We ran r2SCAN+rVV10 on tetragonal Ba₂CaWO₆(112)/cubic GaAs(110) and found that its work of separation is 0.940 J m-2, its shortest nearest-neighbor distance across the interface is 1.88 Å and its interface dipole potential step ΔV is -0.775 eV. When CaNi₂Ge₂ (#139) is calculated with r2SCAN, the N_3d(EF) of Ca in states/(eV·Ca atom) is 0.35, the N_3d(EF) of Ni in states/(eV·Ni atom) is 0.73, the N_4s(EF) of Ge in states/(eV·Ge atom) is 0.042 and the N_4p(EF) of Ge in states/(eV·Ge atom) is 0.41. We ran LDA on CaRe₂O₈ (#164) (with the lattice vectors of CaMn₂O₈) and found that its lowest optical-branch frequency at the BZ center (negative for an imaginary mode) is -63.60 cm⁻¹. We ran PET-OMat-S (machine-learned potential) on Sc₃As₂Te (#194) and found that its formation energy per atom is -1.36 eV/atom. When ScCrPt₄Ga₂ (#123) is calculated with r2SCAN, the formation energy per atom is -0.81 eV/atom. We ran r2SCAN on BaY₂O₄ (#63) and found that its vibrational Helmholtz free energy at 50 K is 51 meV atom⁻¹, its vibrational Helmholtz free energy at 100 K is 49 meV atom⁻¹, its vibrational Helmholtz free energy at 200 K is 37 meV atom⁻¹, its vibrational Helmholtz free energy at 298 K is 16 meV atom⁻¹, its vibrational Helmholtz free energy at 600 K is -86 meV atom⁻¹ and its vibrational Helmholtz free energy at 1000 K is -278 meV atom⁻¹. We ran EAM (force field) on Fe₂Co (#227) (with the lattice vectors of Fe₂Pd) and found that its lowest optical-branch frequency at the BZ center (negative for an imaginary mode) is -40.79 cm⁻¹. When Rb₂In₂PbSn (#99) (+1.8% shear deformation between [001] and [110]) is calculated with PBEsol, the strain energy Es is 0.254 meV atom⁻¹ and the shear stress is 0.129 GPa. We ran r2SCAN on Sc₃Pd₁₂Ga (#123) and found that its real part of the dielectric function at 633 nm is 16 and its imaginary permittivity ε″ at 633 nm is 26. We ran r2SCAN on RbB3H8 (Cmcm) and found that its CBM effective mass is 1.30 m₀. We ran r2SCAN + spin-orbit coupling on La₃TiP₅ (#193) (remark: The undoped crystal's own electrons and holes change the coefficient by 10 μV/K or more up to 10²¹ per cm³ at 300 K, up to 10²¹ at 600 K and up to 10²¹ at 900 K, and the second set's often at heavier doping and lower temperature too. Those values hang on the overlap, and on giving electrons and holes the same relaxation time. r2SCAN can close a real gap. HSE06 gives these bands no gap) and found that its thermoelectric power of the undoped crystal at 300 K is 12 μV/K, its thermoelectric power of the undoped crystal at 600 K is 20 μV/K and its thermoelectric power of the undoped crystal at 900 K is 25 μV/K. When Sr₃ZnGa₂ (#65) is calculated with r2SCAN, the ρλ along the worst axis is 15.8 ×10⁻¹⁶ Ω m².